hexagonal Au$_{3}$Ag$_{3}$Al$_{2}$ (P$\bar{6}$2m) | GGA-PBEsol | DOS near E$_{F}$ (about ±0.2 eV): 0.243 states/eV per atom
hexagonal YPt$_{3}$B$_{2}$ (P6/mmm) | HSE | DOS near E$_{F}$ (about ±0.2 eV): 0.413 states/eV per atom
cubic V$_{6}$AlGe (Pm$\bar{3}$) | DFT-LDA | DOS near E$_{F}$ (about ±0.2 eV): 1.802 states/eV per atom | maximum local spin moment: 0.000 μB
tetragonal ordered AgIn$_{0.5}$Ga$_{0.5}$ (P4/mmm) | HSE | DOS near E$_{F}$ (about ±0.2 eV): 0.269 states/eV per atom | elastic tensor component C$_{11}$: 100.6 GPa | elastic tensor component C$_{12}$: 56.21 GPa | elastic tensor component C$_{13}$: 48.88 GPa | elastic tensor component C$_{33}$: 89.71 GPa | elastic tensor component C$_{44}$: -7.68 GPa
cubic TiPdNiGa (F$\bar{4}$3m) | r²SCAN | DOS near E$_{F}$ (about ±0.2 eV): 0.790 states/eV per atom | mean Fermi velocity ⟨v$_{F}$⟩: 3.021 10⁵ m/s
orthorhombic Pd$_{5}$Li (Cmmm) | HSE | DOS near E$_{F}$ (about ±0.2 eV): 0.727 states/eV per atom
ZrRuCoGe (F-43m) | r²SCAN-L | DOS near E$_{F}$ (about ±0.2 eV): 0.378 states/eV per atom | mean Fermi velocity ⟨v$_{F}$⟩: 3.353 10⁵ m/s | spin polarization near the Fermi level: 98.05 % | maximum local spin moment: 0.995 μB
Ni5GaP (P4/mmm), +1.6% biaxial strain in the (100) plane, other dimensions held | DFT-LDA | DOS near E$_{F}$ (about ±0.2 eV): 0.182 states/eV per atom | E(ε) − E(0): 8.766 meV atom⁻¹ | average in-plane stress (tensile positive): 7.729 GPa
tetragonal ordered Ba$_{0.5}$Sr$_{0.5}$Zn (P4/mmm) | HSE | DOS near E$_{F}$ (about ±0.2 eV): 0.645 states/eV per atom | mean Fermi velocity ⟨v$_{F}$⟩: 5.336 10⁵ m/s
LuCoGa5 (P4/mmm), +1.6% uniaxial strain along [110] | r²SCAN | DOS near E$_{F}$ (about ±0.2 eV): 0.260 states/eV per atom | E(ε) − E(0): 1.796 meV atom⁻¹ | uniaxial stress (tension positive): 2.147 GPa
tetragonal InSe (I4/mmm) | GGA-PBEsol | DOS near E$_{F}$ (about ±0.2 eV): 0.165 states/eV per atom | mean Fermi velocity ⟨v$_{F}$⟩: 5.081 10⁵ m/s
tetragonal BeAu$_{2}$ (I4/mmm) | SCAN+rVV10 | DOS near E$_{F}$ (about ±0.2 eV): 0.242 states/eV per atom | mean Fermi velocity ⟨v$_{F}$⟩: 11.45 10⁵ m/s | ħω_p (directional average): 8.837 eV | ab-plane unscreened plasma frequency: 8.738 eV | free-carrier plasma energy in the c direction: 9.031 eV | ⟨ρλ⟩ (orientational average): 8.363 10⁻¹⁶ Ω m²
rhombohedral FeCoPt$_{5}$ (R3m), +0.5% uniaxial strain along [0001] | GGA-PBEsol | DOS near E$_{F}$ (about ±0.2 eV): 1.008 states/eV per atom | spin polarization near the Fermi level: -22.06 % | maximum local spin moment: 2.923 μB | E(ε) − E(0): 0.272 meV atom⁻¹ | uniaxial stress (tension positive): 1.530 GPa
hexagonal BaNiIn (P$\bar{6}$m2) | r²SCAN+rVV10 | DOS near E$_{F}$ (about ±0.2 eV): 0.858 states/eV per atom | mean Fermi velocity ⟨v$_{F}$⟩: 3.963 10⁵ m/s
rhombohedral Ni$_{2}$Se$_{3}$ (R$\bar{3}$) | r²SCAN | DOS near E$_{F}$ (about ±0.2 eV): 0.541 states/eV per atom
Rh2Co, (0001) film, about 13 Å thick ({111} on the underlying cubic axes), with Ag for the outermost Rh | GGA-PBEsol | DOS near E$_{F}$ (about ±0.2 eV): 0.991 states/eV per atom | spin polarization near the Fermi level: -36.03 % | maximum local spin moment: 1.888 μB
3R-TaS$_{2}$ | optB88-vdW | DOS near E$_{F}$ (about ±0.2 eV): 0.800 states/eV per atom | mean Fermi velocity ⟨v$_{F}$⟩: 2.529 10⁵ m/s
Rh2CuAl (P4/mmm) | GGA-PBEsol | DOS near E$_{F}$ (about ±0.2 eV): 0.989 states/eV per atom | mean Fermi velocity ⟨v$_{F}$⟩: 2.855 10⁵ m/s | G$_{VRH}$: 88.60 GPa | aggregate Young's modulus Y (VRH): 234.1 GPa | elastic tensor component C$_{11}$: 370.0 GPa | elastic tensor component C$_{12}$: 102.4 GPa
AlB2-type ZrB$_{2}$ | r²SCAN | DOS near E$_{F}$ (about ±0.2 eV): 0.098 states/eV per atom
tetragonal W$_{2}$IrPt (I4/mmm) | HSE | DOS near E$_{F}$ (about ±0.2 eV): 0.474 states/eV per atom | mean Fermi velocity ⟨v$_{F}$⟩: 6.331 10⁵ m/s
Sc3As2Bi (P-3m1) | rMS-RPBEl | DOS near E$_{F}$ (about ±0.2 eV): 0.291 states/eV per atom
cubic Mn$_{4}$N (Pm$\bar{3}$m) | DFT-LDA (remark: doubtful: the run may have ended in a false, metastable or unconverged electronic or spin state) | DOS near E$_{F}$ (about ±0.2 eV): 1.426 states/eV per atom | maximum local spin moment: 0.000 μB; vs measured: ordered moment = 0.9 μB (for Mn, face-centre Mn site, antiparallel to corner Mn)
(1 1 0) orthorhombic BaVS$_{3}$ surface (C222$_{1}$), 5.7 Å film | GGA-PBEsol | DOS near E$_{F}$ (about ±0.2 eV): 0.616 states/eV per atom | spin polarization near the Fermi level: 78.41 % | maximum local spin moment: 0.483 μB
ScInTe2 (P63/mmc) | DFT-LDA | DOS near E$_{F}$ (about ±0.2 eV): 0.185 states/eV per atom | G$_{VRH}$: 26.39 GPa | aggregate Young's modulus Y (VRH): 65.29 GPa | elastic tensor component C$_{11}$: 68.22 GPa | elastic tensor component C$_{12}$: 23.20 GPa | elastic tensor component C$_{13}$: 27.17 GPa
NbFe4Au (F-43m) | r²SCAN+rVV10 | DOS near E$_{F}$ (about ±0.2 eV): 0.841 states/eV per atom | spin polarization near the Fermi level: -47.88 % | maximum local spin moment: 2.591 μB
(11$\bar{2}$0) hexagonal TiNbMo$_{2}$N$_{4}$ surface (P$\bar{6}$m2), 7.1 Å film | r²SCAN | DOS near E$_{F}$ (about ±0.2 eV): 0.510 states/eV per atom
Ta3Re4Si (Pmmm) | DFT-LDA | DOS near E$_{F}$ (about ±0.2 eV): 0.525 states/eV per atom
W2TaMo3 (P2/m) | GGA-PBEsol | DOS near E$_{F}$ (about ±0.2 eV): 0.424 states/eV per atom | G$_{VRH}$: 129.4 GPa | aggregate Young's modulus Y (VRH): 336.7 GPa | ħω_p (directional average): 7.329 eV | ⟨ρλ⟩ (orientational average): 8.326 10⁻¹⁶ Ω m² | Poisson's ratio (Voigt–Reuss–Hill average): 0.301
cubic FeCo$_{2}$Zn (Fm$\bar{3}$m) | vdW-DF2 | DOS near E$_{F}$ (about ±0.2 eV): 0.744 states/eV per atom | mean Fermi velocity ⟨v$_{F}$⟩: 2.652 10⁵ m/s | spin polarization near the Fermi level: -50.96 % | maximum local spin moment: 2.658 μB
TiGa7 (Fm-3m), -0.5% biaxial strain in the (001) plane | r²SCAN | DOS near E$_{F}$ (about ±0.2 eV): 0.495 states/eV per atom | E(ε) − E(0): 0.301 meV atom⁻¹ | average in-plane stress (tensile positive): -0.553 GPa
Ag2CuIn (P4/mmm) | r²SCAN | DOS near E$_{F}$ (about ±0.2 eV): 0.276 states/eV per atom | mean Fermi velocity ⟨v$_{F}$⟩: 12.18 10⁵ m/s | G$_{VRH}$: 26.09 GPa | aggregate Young's modulus Y (VRH): 71.94 GPa | elastic tensor component C$_{11}$: 119.7 GPa | elastic tensor component C$_{12}$: 106.8 GPa
B11 TiAu (P4/nmm) | rMS-RPBEl | DOS near E$_{F}$ (about ±0.2 eV): 0.521 states/eV per atom | mean Fermi velocity ⟨v$_{F}$⟩: 4.299 10⁵ m/s